{"compound": "MgSc2Ga", "space_group": "Fm-3m", "method": "BLYP", "unit cell volume (16 atoms) [Å³]": 335.0}
{"compound": "Cd2Hg2KP3", "space_group": "R-3m, No. 166", "method": "PBEsol", "unit cell volume (hexagonal axes) [Å³]": 581.9, "number of atoms in the cell": 24}
{"compound": "AlGaIn2Sb4", "space_group": "Pm, No. 6", "method": "PET-OMat-S (machine-learned potential)", "unit cell volume [Å³]": 266.3, "number of formula units Z": 1}
{"compound": "MgPd5", "space_group": "C2/m, No. 12", "method": "EAM (force field)", "unit cell volume [Å³]": 186.4, "number of formula units Z": 2, "volume per atom [Å³]": 15.53}
{"compound": "Hf3Pd4Si4", "space_group": "Immm, No. 71", "method": "r2SCAN+SOC", "unit cell volume (Z = 2) [Å³]": 348.6}
{"compound": "MnNi2Cu", "space_group": "I-4m2", "method": "r²SCAN", "unit cell volume [Å³]": 91.44, "number of formula units Z": 2, "volume per atom [Å³]": 11.43}
{"compound": "Ni5Sn", "space_group": "Cmmm, No. 65", "method": "PBEsol", "unit cell volume (12 atoms) [Å³]": 140.8, "volume per atom [Å³]": 11.73}
{"compound": "BeGa2Te2", "space_group": "I41/amd", "method": "r²SCAN", "unit cell volume [Å³]": 2109, "number of formula units Z": 16}